Simulation summary

At the HISS level, monoclinic W₂Se₂STe (space group Cm) (remark: doubtful: it includes the strain energy of another functional's geometry) shows a mixing energy relative to W₂S₃Te and W₂Se₃Te in the Imm2 structure of 9.644 meV atom⁻¹.